Computed values

Task: estimate the r²SCAN result for PtSiYb (Pnma, orthorhombic).
Answer: mean atoms-in-molecules (AIM) basin volume for Yb 14.7 Å^3, mean atoms-in-molecules (AIM) basin volume for Pt 24.6 Å^3 and mean atoms-in-molecules (AIM) basin volume for Si 15.4 Å^3

Task: estimate the r2SCAN+rVV10 result for BiSb (bismuth antimonide) (Pmma, orthorhombic).
Answer: mean atoms-in-molecules (AIM) basin volume for Bi 33.3 Å^3 and mean atoms-in-molecules (AIM) basin volume for Sb 33.3 Å^3

Task: estimate the r²SCAN result for GaLa₂Pd₂ (P4/mbm, tetragonal).
Answer: mean atoms-in-molecules (AIM) basin volume for La 22.1 Å^3, mean atoms-in-molecules (AIM) basin volume for Pd 24.1 Å^3 and mean atoms-in-molecules (AIM) basin volume for Ga 26.1 Å^3

Q: What does r²SCAN give for Al₃Au₂La (C2/m, monoclinic)?
A: The mean atoms-in-molecules (AIM) basin volume for La is 22.1 Å^3, the mean atoms-in-molecules (AIM) basin volume for Au is 32.9 Å^3 and the mean atoms-in-molecules (AIM) basin volume for Al is 10.7 Å^3.

Q: What does r²SCAN give for MnP-type rhodium monoarsenide?
A: The mean atoms-in-molecules (AIM) basin volume for Rh is 15.4 Å^3 and the mean atoms-in-molecules (AIM) basin volume for As is 15.9 Å^3.

Q: What does r²SCAN give for FeCo2Zn (P4/mmm)?
A: The mean atoms-in-molecules (AIM) basin volume for Fe is 10.7 Å^3, the mean atoms-in-molecules (AIM) basin volume for Co is 11.9 Å^3 and the mean atoms-in-molecules (AIM) basin volume for Zn is 11.7 Å^3.

Task: estimate the r2SCAN+rVV10 result for Ba₂CrSe₄ (Pnma, orthorhombic).
Answer: mean atoms-in-molecules (AIM) basin volume for Ba 27.7 Å^3, mean atoms-in-molecules (AIM) basin volume for Cr 11.4 Å^3 and mean atoms-in-molecules (AIM) basin volume for Se 34.6 Å^3

Task: estimate the r²SCAN result for Bi₄Pd₄Zr₃ (I-42m, tetragonal).
Answer: mean atoms-in-molecules (AIM) basin volume for Zr 15.8 Å^3, mean atoms-in-molecules (AIM) basin volume for Pd 23.6 Å^3 and mean atoms-in-molecules (AIM) basin volume for Bi 31.4 Å^3

Q: What does r²SCAN give for SrFe4Sn6 (Fmm2)?
A: The mean atoms-in-molecules (AIM) basin volume for Sr is 19.2 Å^3, the mean atoms-in-molecules (AIM) basin volume for Fe is 14.0 Å^3 and the mean atoms-in-molecules (AIM) basin volume for Sn is 26.8 Å^3.

Task: estimate the r²SCAN result for Ca4NiZn (C2/c).
Answer: mean atoms-in-molecules (AIM) basin volume for Ca 19.8 Å^3, mean atoms-in-molecules (AIM) basin volume for Ni 40.2 Å^3 and mean atoms-in-molecules (AIM) basin volume for Zn 56.1 Å^3

Task: estimate the r2SCAN+rVV10 result for F₆MgRh (C2/m, monoclinic).
Answer: mean atoms-in-molecules (AIM) basin volume for Mg 4.6 Å^3, mean atoms-in-molecules (AIM) basin volume for Rh 10.5 Å^3 and mean atoms-in-molecules (AIM) basin volume for F 13.5 Å^3

Q: What does r²SCAN give for CuGe₃La₂ (Fmmm, orthorhombic)?
A: The mean atoms-in-molecules (AIM) basin volume for La is 23.3 Å^3, the mean atoms-in-molecules (AIM) basin volume for Cu is 17.7 Å^3 and the mean atoms-in-molecules (AIM) basin volume for Ge is 23.8 Å^3.

Q: What does r²SCAN give for Cr₃Ga (Pm-3n, cubic)?
A: The mean atoms-in-molecules (AIM) basin volume for Cr is 13.3 Å^3 and the mean atoms-in-molecules (AIM) basin volume for Ga is 17.4 Å^3.

Task: estimate the r2SCAN+rVV10 result for Cs₂KPo₄Ta (I-42m, tetragonal).
Answer: mean atoms-in-molecules (AIM) basin volume for Cs 40.8 Å^3, mean atoms-in-molecules (AIM) basin volume for K 25.2 Å^3, mean atoms-in-molecules (AIM) basin volume for Ta 21.0 Å^3 and mean atoms-in-molecules (AIM) basin volume for Po 59.7 Å^3

Task: estimate the r²SCAN result for Ga₂Sn₂Y₃ (Immm, orthorhombic).
Answer: mean atoms-in-molecules (AIM) basin volume for Y 18.1 Å^3, mean atoms-in-molecules (AIM) basin volume for Ga 24.4 Å^3 and mean atoms-in-molecules (AIM) basin volume for Sn 35.2 Å^3

Task: estimate the r²SCAN result for Ga₄Gd₂Ge₂Rh (I4/mmm, tetragonal).
Answer: mean atoms-in-molecules (AIM) basin volume for Gd 18.6 Å^3, mean atoms-in-molecules (AIM) basin volume for Rh 19.4 Å^3, mean atoms-in-molecules (AIM) basin volume for Ga 16.1 Å^3 and mean atoms-in-molecules (AIM) basin volume for Ge 27.4 Å^3

Task: estimate the r²SCAN result for Ca₂InPd₅ (I4/mmm, tetragonal).
Answer: mean atoms-in-molecules (AIM) basin volume for Ca 11.6 Å^3, mean atoms-in-molecules (AIM) basin volume for Pd 20.1 Å^3 and mean atoms-in-molecules (AIM) basin volume for In 18.7 Å^3

Task: estimate the r2SCAN+rVV10 result for C₄₄H₃₀N₄ (P-1, triclinic).
Answer: mean atoms-in-molecules (AIM) basin volume for C 10.8 Å^3, mean atoms-in-molecules (AIM) basin volume for H 6.3 Å^3 and mean atoms-in-molecules (AIM) basin volume for N 14.5 Å^3

Q: What does r²SCAN give for FePd₂Sc₃ (P4/mmm, tetragonal)?
A: The mean atoms-in-molecules (AIM) basin volume for Sc is 11.1 Å^3, the mean atoms-in-molecules (AIM) basin volume for Fe is 22.0 Å^3 and the mean atoms-in-molecules (AIM) basin volume for Pd is 24.5 Å^3.

Task: estimate the r2SCAN+rVV10 result for BaSrPb2Br8 (Pmmm).
Answer: mean atoms-in-molecules (AIM) basin volume for Ba 26.9 Å^3, mean atoms-in-molecules (AIM) basin volume for Sr 19.7 Å^3, mean atoms-in-molecules (AIM) basin volume for Pb 25.2 Å^3 and mean atoms-in-molecules (AIM) basin volume for Br 37.1 Å^3

Task: estimate the r²SCAN result for Ti₅Zn₃ (P4/mmm, tetragonal).
Answer: mean atoms-in-molecules (AIM) basin volume for Ti 13.3 Å^3 and mean atoms-in-molecules (AIM) basin volume for Zn 19.3 Å^3

Task: estimate the r²SCAN result for Mg3PdPt2Ga3 (P-62m).
Answer: mean atoms-in-molecules (AIM) basin volume for Mg 5.6 Å^3, mean atoms-in-molecules (AIM) basin volume for Pd 22.4 Å^3, mean atoms-in-molecules (AIM) basin volume for Pt 28.4 Å^3 and mean atoms-in-molecules (AIM) basin volume for Ga 16.9 Å^3

Task: estimate the r²SCAN result for LaPtGa2Ge (I4mm).
Answer: mean atoms-in-molecules (AIM) basin volume for La 22.1 Å^3, mean atoms-in-molecules (AIM) basin volume for Pt 25.1 Å^3, mean atoms-in-molecules (AIM) basin volume for Ga 16.1 Å^3 and mean atoms-in-molecules (AIM) basin volume for Ge 21.3 Å^3

Q: What does r²SCAN give for Al₂O₁₀Rb₂Si₃ (Fdd2, orthorhombic)?
A: The mean atoms-in-molecules (AIM) basin volume for Rb is 28.2 Å^3, the mean atoms-in-molecules (AIM) basin volume for Al is 3.5 Å^3, the mean atoms-in-molecules (AIM) basin volume for Si is 2.7 Å^3 and the mean atoms-in-molecules (AIM) basin volume for O is 18.3 Å^3.

Q: What does r²SCAN give for PtRh₆V₂ (C2/m, monoclinic)?
A: The mean atoms-in-molecules (AIM) basin volume for V is 9.2 Å^3, the mean atoms-in-molecules (AIM) basin volume for Rh is 14.7 Å^3 and the mean atoms-in-molecules (AIM) basin volume for Pt is 16.8 Å^3.

Q: What does r²SCAN give for CuInTiZr (P4mm, tetragonal)?
A: The mean atoms-in-molecules (AIM) basin volume for Zr is 17.1 Å^3, the mean atoms-in-molecules (AIM) basin volume for Ti is 12.5 Å^3, the mean atoms-in-molecules (AIM) basin volume for Cu is 18.3 Å^3 and the mean atoms-in-molecules (AIM) basin volume for In is 24.9 Å^3.

Task: estimate the r²SCAN result for BaRuZn3 (Pm-3m).
Answer: mean atoms-in-molecules (AIM) basin volume for Ba 27.6 Å^3, mean atoms-in-molecules (AIM) basin volume for Ru 23.2 Å^3 and mean atoms-in-molecules (AIM) basin volume for Zn 21.5 Å^3

Task: estimate the r2SCAN+rVV10 result for AuBr₆HgNa₂ (P1, triclinic).
Answer: mean atoms-in-molecules (AIM) basin volume for Na 9.7 Å^3, mean atoms-in-molecules (AIM) basin volume for Hg 23.0 Å^3, mean atoms-in-molecules (AIM) basin volume for Au 22.2 Å^3 and mean atoms-in-molecules (AIM) basin volume for Br 37.9 Å^3

Q: What does r²SCAN give for HfCo6Zn5 (Cmmm)?
A: The mean atoms-in-molecules (AIM) basin volume for Hf is 12.6 Å^3, the mean atoms-in-molecules (AIM) basin volume for Co is 13.0 Å^3 and the mean atoms-in-molecules (AIM) basin volume for Zn is 12.1 Å^3.

Task: estimate the r²SCAN result for WFe2Ni6 (C2/m).
Answer: mean atoms-in-molecules (AIM) basin volume for W 13.8 Å^3, mean atoms-in-molecules (AIM) basin volume for Fe 10.4 Å^3 and mean atoms-in-molecules (AIM) basin volume for Ni 11.2 Å^3

Task: estimate the r2SCAN+U result for KCo(SO4)2 (C2/m).
Answer: mean atoms-in-molecules (AIM) basin volume for K 20.0 Å^3, mean atoms-in-molecules (AIM) basin volume for Co 7.5 Å^3, mean atoms-in-molecules (AIM) basin volume for S 3.5 Å^3 and mean atoms-in-molecules (AIM) basin volume for O 15.3 Å^3

Task: estimate the r²SCAN result for B19 MoRh (Pmma, orthorhombic).
Answer: mean atoms-in-molecules (AIM) basin volume for Mo 13.4 Å^3 and mean atoms-in-molecules (AIM) basin volume for Rh 15.5 Å^3